When Mg4Se3S in R3m (at 300 K) is calculated with r²SCAN+rVV10, the cubic force at classical thermal amplitudes (% of harmonic) is 22, the 100 × τ_4ph⁻¹/τ_total⁻¹ for heat-carrying modes is 14 and the percentage of lattice thermal conductivity from wave-like tunnelling is 1.
We ran r²SCAN with HSE06 band edges on Si substituting for Ga (Si(Ga)) in brownmillerite Sr2ScGaO5 (in the growth that favours it most) and found that its ΔH_f (E_F = E_VBM + E_g/2) is 0.15 eV.
We ran r²SCAN+U+rVV10 on KWCl6 in C2/c and found that its hole eff. mass (b direction) is 11 m_e, its a-axis hole effective mass is 12 m_e and its effective mass of holes along c* is 45 m_e.
When Hg4ZnSe2Te3 in No. 160 (+1.5% shear strain between [0001] and [1-100]) is calculated with PBEsol, the E(ε) − E(0) is 0.294 meV atom⁻¹ and the shear stress σ_s is 0.203 GPa.
When BaYAgTe3 in No. 11 is calculated with r²SCAN+rVV10, the Ag-site V_zz is 1.64 ×10²¹ V/m², the asymmetry parameter of the electric field gradient at Ag is 0.07, the Ba-site V_zz is 2.52 ×10²¹ V/m², the asymmetry parameter of the electric field gradient at Ba is 0.84, the size of the Ba NMR quadrupolar coupling C_Q is 14.4 MHz and the maximum barium nuclear quadrupole resonance (NQR) frequency is 8.00 MHz.
When a (0001) slab of epsilon-In2S3 (In termination above 3 S, from the bulk band edges) is calculated with r²SCAN, the surface ionisation energy is 6.89 eV.
When rhombohedral CaUO4 (at 300 K) is calculated with r²SCAN, the ω at 50% κ_ph accumulation is 86 cm⁻¹ and the ω at 90% κ_ph accumulation is 325 cm⁻¹.
We ran r²SCAN on NaSiB3 in R-3m and found that its theoretical density is 2.35 g/cm3 and its energy of cohesion is 5.02 eV per atom.
When TiV3C in No. 62 is calculated with r²SCAN, the reflectance at 450 nm is 52 %, the reflectance at 550 nm is 52 %, the reflectance at 633 nm is 56 % and the reflectance at 650 nm is 56 %.
When C10H4ClNO2S2 in No. 62 is calculated with r²SCAN+rVV10, the ⟨V_Bader⟩(C) is 8.9 Å³, the ⟨V_Bader⟩(H) is 6.1 Å³, the ⟨V_Bader⟩(O) is 16.7 Å³, the ⟨V_Bader⟩(N) is 14.4 Å³, the ⟨V_Bader⟩(S) is 20.4 Å³ and the ⟨V_Bader⟩(Cl) is 30.8 Å³.
We ran r²SCAN on C13H19NO5 in No. 4 and found that its r2SCAN gap without SOC is 4.69 eV.
We ran HSE06 on Ca4N2S in No. 63 and found that its calculated direct band gap is 2.04 eV and its calculated band gap in the presence of spin-orbit coupling is 1.90 eV.
We ran r²SCAN+rVV10 on Ca8As5Se in No. 82 and found that its real part of the relative permittivity at 633 nm is 7.6 and its imaginary part of the dielectric function at 633 nm is 0.15.
We ran r²SCAN on Y2Zn7Al in No. 115 and found that its Zn–Zn nearest-neighbor distance is 2.40 Å, its NN Zn–Al separation is 2.53 Å and its NN Y–Zn separation is 3.13 Å.
We ran r²SCAN+rVV10 on La4SiSbSe2 in No. 10 and found that its real part of the relative permittivity at 633 nm is 6.0 and its imaginary part of the dielectric function at 633 nm is 6.5.
We ran HISS on VCr2 in Fd-3m (remark: without LO-TO splitting) and found that its highest phonon wavenumber at q = 0 (without LO–TO splitting) is 478 cm⁻¹.
We ran r²SCAN+U and HSE06 on MnFe(PO4)2 in Pmn21 and found that its piezoelectric stress coefficient e_33 maximized over crystal orientation is 0.46 C/m², its maximum d_33 over all directions is 3.0 pC/N, its maximum shear piezoelectric coefficient d is 1.9 pC/N, its absolute value of the hydrostatic piezoelectric modulus d_h is 11.2 pC/N, its max. longitudinal piezo voltage constant g is 34.4 mV m/N and its (k_t²)_max is 2.5 %.
When AgZnInSe3 in Cm is calculated with r²SCAN+SOC (remark: The undoped crystal's own electrons and holes change the coefficient by 10 μV/K or more up to 10¹⁹ per cm³ at 600 K and up to 10¹⁹ at 900 K, and the second set's often at heavier doping and lower temperature too. Those values, of which some even have their sign reversed, hang on the gap, and on giving electrons and holes the same relaxation time. r2SCAN usually makes a gap too narrow. HSE06 gives these bands a gap of 0.93 eV), the undoped electrical conductivity normalised by relaxation time τ (third principal axis, 300 K) is 0.00079 ×10¹⁸ per Ω m s, the undoped electrical conductivity normalised by relaxation time τ (third principal axis, 600 K) is 0.092 ×10¹⁸ per Ω m s and the undoped electrical conductivity normalised by relaxation time τ (third principal axis, 900 K) is 0.51 ×10¹⁸ per Ω m s.
When Sc5N4 in No. 87 is calculated with r²SCAN, the formation energy per atom is -1.94 eV per atom.
When Sr3ZnNiO6 in No. 167 is calculated with r²SCAN+U, the ΔE_hull is 0.0 meV atom⁻¹ and the theoretical density is 5.68 g/cm3.
When KAlF4(001) on Bi12GeO20(100) is calculated with r²SCAN+rVV10 with HSE06 band edges, the E_v(film) - E_v(substrate) is -2.71 eV and the E_c(film) - E_c(substrate) is 3.62 eV.
When NiSi2 on SiGe(001) is calculated with r²SCAN, the interface energy is 0.904 J/m².
We ran HSE06 on Fr2NaCrCl6 in Fm-3m and found that its largest magnitude of the magnetisation integrated over one Cr-centred atomic sphere is 2.78 μ_B.
We ran B3LYP+SOC on Au8SF6 in No. 148 and found that its calculated energy band gap is 1.53 eV.
When glassy Ge20Te72Se8 is calculated with r²SCAN+rVV10 (remark: a learned potential made the glass), the mass per unit volume is 5.39 g/cm3.
When In6GaAs6Sb in No. 160 (+2.4% biaxial strain in the (0001) plane) is calculated with BEEF-vdW, the E(ε) − E(0) is 9.564 meV atom⁻¹ and the half-trace of the in-plane stress tensor (compression negative) is 2.038 GPa.
When BaGd2Se3 in No. 164 is calculated with PET-OMat-S (machine-learned potential) (remark: not the ground state), the volume is 28.4 Å³/atom.
We ran r²SCAN on Fe4Co in R-3m and found that its on-site magnetic moment m_Co is 1.93 μ_B.
We ran r²SCAN on Ru2PdAl3 in Cmmm and found that its Ru-site V_zz is -2.65 ×10²¹ V/m², its asymmetry parameter of the electric field gradient at Ru is 0.07, its size of the Ru NMR quadrupolar coupling C_Q is 29.5 MHz, its maximum ruthenium nuclear quadrupole resonance (NQR) frequency is 8.84 MHz, its Pd-site V_zz is 7.73 ×10²¹ V/m² and its asymmetry parameter of the electric field gradient at Pd is 0.21.
When LiCaBi in No. 189 is calculated with r²SCAN+rVV10, the formation energy per atom is -0.96 eV per atom.
We ran r²SCAN on Ca4Au5Si3 in No. 8 and found that its electronic DOS in a window of about ±0.4 eV centered on the Fermi energy is 0.308 states/eV per atom.
We ran HSE12s on Al2Ga3Sb3Se3 in Pmm2 (remark: doubtful: it includes the strain energy of another functional's geometry) and found that its mixing energy relative to Al5Sb3Se3 and Ga5Sb3Se3 in the Pmm2 structure is 19.52 meV atom⁻¹.